Calculations on Cu₂CdO₄ [I4₁/a, tetragonal] with HSE06+SOC yield a undoped Seebeck coefficient with scattering by density of states (900 K) of -925 μV/K.
Calculations on Mg₃NiO₄ [Pm3̄m, cubic] (+3% uniaxial strain along [110], other dimensions held) with DFT (LDA) yield a net moment of 0.0 μB/atom.
With DFT (LDA), we obtain for LaCoP [I4₁md, tetragonal] (-1.6% biaxial strain in the (001) plane) a volume of 18 Å³/atom.
With r2SCAN+rVV10, we obtain for C14H10Ag2N2O9 [C2/c] a field gradient Vzz (N) of -2.39 ×10²¹ V/m², a field gradient's asymmetry (N) of 0.07, a quadrupole coupling size (N) of 1.18 MHz and a highest NQR line (N) of 0.907 MHz.
With PBE0, we obtain for Ca₄HfTi₃Si₄O₂₀ [P1̄, triclinic] a volume of 12 Å³/atom.
With MACE-MPA-0 (machine-learned potential), we obtain for Mg₂Zn₂STe₃ [Pmm2, orthorhombic] a bulk modulus of 41 GPa.
With r2SCAN+rVV10, we obtain for Pm₇AgCl₁₂ [R3̄, rhombohedral] (remark: 4f levels left out) a calculated band gap of 0.0 eV.
Calculations on AgMgGaTe3 [Cm] with r2SCAN+rVV10 yield a vibrational free energy (50 K) of 23 meV/atom, a vibrational free energy (100 K) of 15 meV/atom, a vibrational free energy (200 K) of -12 meV/atom, a vibrational free energy (298 K) of -51 meV/atom, a vibrational free energy (600 K) of -214 meV/atom and a vibrational free energy (1000 K) of -490 meV/atom.
With DFT-r2SCAN, we obtain for Y4IrIn [F-43m] an electrons outside the atoms per formula unit of 0.09.
Calculations on C4H10CaN2O10 [C2/c] with r2SCAN+rVV10 yield a gap slope with pressure of -78.5 meV/GPa, a calculated gap slope with log volume of 2.03 eV, a calculated least direct gap slope with log volume of 1.79 eV and a hydrostatic bulk modulus of 25.8 GPa.
With r2SCAN shifted to the HSE06 gap, we obtain for Bi5Nb2O12 [C2/m] a refractive index at 589 nm (at 3° from c) of 1.67, a refractive index at 589 nm (nearly perpendicular to the bc plane) of 2.65 and a refractive index at 589 nm (along b) of 2.74.
With DD-r2SCANH, we obtain for Sn substituting for P in chalcopyrite CdGeP2 [I-42d] (1 in 16) (remark: doubtful: the moment doesn't fit the electron count, so bands are partly filled on this k-mesh) a calculated widest gap near the Fermi level of 0.473 eV, a calculated gap between filled and empty levels of 0.000 eV, a net spin moment of the cell of 0.500 μB and a largest spin moment on one atom of 0.144 μB. When undoped CdGeP2 (chalcopyrite, I-42d) is measured, the band gap is 1.72 eV.
With r2SCAN+rVV10, we obtain for ScN(100) [Fm3̄m]/PtS₂(0001) [P3̄m1] a work of separation of 0.697 J/m², a shortest distance across of 2.80 Å and an interface dipole of -1.21 eV.
With DFT-HSE06, we obtain for Ca(SCN)₂·4H₂O [P3₂21, trigonal] a calculated least direct gap of 5.66 eV and a calculated band gap with spin-orbit coupling of 5.66 eV.
With DFT-r2SCAN, we obtain for AgCuHgSiTe4 [I-4] a bulk modulus of 49 GPa.
With r2SCAN+rVV10 with HSE06 band edges, we obtain for Cs on K's site in CsKZrS3 [C2/c] (in the growth that favours it most) (remark: further charges may be stable) a formation energy with Fermi level at valence band top (charge 0) of 0.46 eV.
With SCAN+rVV10, we obtain for La₆BiAsO₁₂ [R3̄, rhombohedral] an energy of formation of -3.1 eV/atom.
Calculations on F on O's site in SrCa(CO3)2 [Pmc21] (site 2b at 0.5 0.15 0.88) with r2SCAN with HSE06 band edges yield a zero phonon line (hole capture at charge 0) of 3.60 eV, a relaxation energy (hole capture at charge 0) of 2.99 eV, a mean phonon energy (hole capture at charge 0) of 64 meV, a lower bound on the Huang Rhys factor (hole capture at charge 0) of 47.0 and a classical barrier to nonradiative capture (hole capture at charge 0) of 0.03 eV.
With DFT-r2SCAN, we obtain for La₆O₅N [C2/m, monoclinic] a colour CIELAB (L*) of 85, a colour CIELAB (a*) of -11, a colour CIELAB (b*) of 65 and a colour CIELAB (C*) of 66.
With r2SCAN+rVV10, we obtain for La₄BiSe₂S [Imma, orthorhombic] a mean Bader basin volume (La) of 23.9 Å³, a mean Bader basin volume (Bi) of 42.6 Å³, a mean Bader basin volume (Se) of 33.7 Å³ and a mean Bader basin volume (S) of 30.4 Å³.
With HSE06+SOC, we obtain for electrons in La2Mo2O9 [P1] (remark: The electrons are so heavy that they may hop rather than move in bands, which the calculation assumes) a Seebeck coefficient at 900 K (doping 1e+18 per cm³) of -760 μV/K, a Seebeck coefficient at 900 K (doping 1e+19 per cm³) of -562 μV/K, a Seebeck coefficient at 900 K (doping 1e+20 per cm³) of -363 μV/K and a Seebeck coefficient at 900 K (doping 1e+21 per cm³) of -160 μV/K.
With HSE06+SOC, we obtain for conduction-band electrons in In₂TeS₄ [I4/m, tetragonal] a Seebeck coefficient at 300 K (doping 1e+18 per cm³) of -460 μV/K, a Seebeck coefficient at 300 K (doping 1e+19 per cm³) of -266 μV/K, a Seebeck coefficient at 300 K (doping 1e+20 per cm³) of -103 μV/K and a Seebeck coefficient at 300 K (doping 1e+21 per cm³) of -18 μV/K.
With r2SCAN+rVV10 and r2SCAN, we obtain for RbBiSiS₄ [P2₁/c, monoclinic] an electron Frohlich coupling of 2.70, an electron polaron binding of 63 meV, an electron polaron mass of 1.1 m_e, a hole Frohlich coupling of 4.21, a hole polaron binding of 103 meV and a hole polaron mass of 4.9 m_e.
Calculations on Sr6In2N [Fm-3m] with r2SCAN, with independent particles yield a film's extinction coefficient k at 193 nm of 1.07 and a film's refractive index n at 193 nm of 0.84.
With DFT-PBEsol, we obtain for IrSbP [P2₁/c, monoclinic] a mean electron mass of 0.48 m_e.
With r2SCAN+SOC, we obtain for α-yttrium sulfofluoride a undoped conductivity over relaxation time (a, 900 K) of 0.00021 ×10¹⁸ per Ω m s and a undoped conductivity over relaxation time (c, 900 K) of 5.9e-05 ×10¹⁸ per Ω m s.
Calculations on BaMg2In [P4/nmm] with DFT-r2SCAN yield an interband ε2 (0.5 eV) of 22, an interband ε2 (0.75 eV) of 34, an interband ε2 (1 eV) of 40, an interband ε2 (1.25 eV) of 28, an interband ε2 (1.5 eV) of 29 and an interband ε2 (2 eV) of 18.
With DFT-r2SCAN, we obtain for Cu₅AlSi [Cmcm, orthorhombic] an electrons per atom (filled shells, Cu 3d) of 9.7, a band centre from the Fermi level (filled shells, Cu 3d) of -3.87 eV, an electrons per atom (filled shells, Al 3p) of 2.8, a band centre from the Fermi level (filled shells, Al 3p) of -4.06 eV, an electrons per atom (filled shells, Si 3p) of 3.4 and a band centre from the Fermi level (filled shells, Si 3p) of -4.71 eV.
With r2SCAN+rVV10, we obtain for Mg₁₀AuBi₄ [I4/m, tetragonal] a field gradient Vzz (Bi) of 4.11 ×10²¹ V/m², a field gradient's asymmetry (Bi) of 0.56, a quadrupole coupling size (Bi) of 41.9 MHz and a highest NQR line (Bi) of 6.81 MHz.
With DFT-r2SCAN, we obtain for AgZr₃S₆ [R3̄, rhombohedral] a bulk modulus of 48 GPa.
With r2SCAN+U, we obtain for CrV₂O₅ [Cc, monoclinic] a mean Bader charge (Cr) of 1.89 e, a mean Bader charge (V) of 2.07 e and a mean Bader charge (O) of -1.21 e.
With WC, we obtain for Tl₃TaTe₄ [I4̄3m, cubic] (remark: doubtful) a hole mass (harmonic mean over directions) of 0.491 m_e.